The H_i defect in SbPS4 (P-1) (defect formation energy minimized over growth conditions) was studied in r²SCAN+rVV10 with HSE06 band edges, where its defect formation energy ΔHD,q (q = +1, EF = EV) equals -0.19 eV, its defect formation energy ΔHD,q (q = 0, EF = EV) equals 1.76 eV and its defect formation energy ΔHD,q (q = -1, EF = EV) equals 2.99 eV.
Within r2SCAN, the (111) facet of L21 InAg2Tb (terminated by a half layer of In, with Ag beneath) is found to have an azimuthally averaged tensile surface stress of 0.7 N/m.
Electrons in calcium tantalum oxide (Ca5Ta4O15) (P-3m1) was studied in HSE06 with spin–orbit coupling, where its (S²σ/τ)_max at T = 300 K equals 8.3 ×10¹⁰ W/(m K² s), its (S²σ/τ)_max at T = 600 K equals 25 ×10¹⁰ W/(m K² s) and its (S²σ/τ)_max at T = 900 K equals 40 ×10¹⁰ W/(m K² s).
Within r²SCAN+rVV10 shifted to the HSE06 gap, zinc indium aluminum telluride (ZnInAlTe4) (I-4) is found to have a refractive index in the long-wavelength limit of 2.81, an optical dielectric constant of 7.92, a real refractive index (589 nm) of 3.25, a birefringence in the long-wavelength limit of 0.005, an optical birefringence at 589 nm of 0.061 and an absorption threshold for vertical transitions at α = 1 μm⁻¹ of 2.01 eV.